Simulation summary

Calculations on NaAgCd₂In₂S₆ in Pm with PBEsol yield a formation energy from the elements of -0.61 eV atom⁻¹.
Calculations on CaPdCl₆ in P-31c with r2SCAN+rVV10 yield a 4d orbital population per Pd atom (occupied states) of 8.2, an occupied Pd 4d band center relative to the valence band maximum of -3.31 eV, a 3p orbital population per Cl atom (occupied states) of 5.4 and an occupied Cl 3p band center relative to the valence band maximum of -1.36 eV.
With HSE06, we obtain for Ba₂Ta₂O₇ in Cmcm a calculated smallest direct gap of 4.42 eV and a calculated fundamental gap including spin–orbit effects of 4.35 eV.
Calculations on primitive tetragonal YRh₄B₄ with r²SCAN yield a K_0 of 243 GPa.
Calculations on Ta2Zn3Ge in P63/mmc with r²SCAN yield a mean Bader effective charge Q_B of Ta of 0.66 e, a mean Bader effective charge Q_B of Zn of -0.22 e and a mean Bader effective charge Q_B of Ge of -0.67 e.
Calculations on Tl₂AlGaS₄ in I-42m with PBEsol (remark: without LO-TO splitting) yield a highest Γ-point phonon frequency of 456 1/cm.
With r2SCAN+rVV10, we obtain for C8H17N5O2 in P-1 an E_above_hull of 111 meV per atom, an atomization energy per atom of 4.39 eV atom⁻¹ and a density ρ of 1.38 g/cm^3.
With r2SCAN+rVV10, we obtain for Y2NBr2Cl in C2/m an average on-site force constant of Y of 184 N/m, an average on-site force constant of N of 189 N/m, an average on-site force constant of Br of 72 N/m and an average on-site force constant of Cl of 81 N/m.
Calculations on ScRh₂Sn₂ in Pmmn with r²SCAN yield a shear modulus μ of 57 GPa and an elastic modulus (E) of 150 GPa.
Calculations on AgScTeS in I2₁2₁2₁ with r²SCAN yield a volume of 28.6 Å³/atom.
Calculations on Ta₃W₂Os in Cmmm with r²SCAN yield a magnetic moment of 0.00 μB/atom.
Calculations on Sr₁₂CoMo₁₁O₄₈ in C2 with r2SCAN+U (remark: the magnetic order is undecided) yield a magnetic moment of 0.04 μB/atom.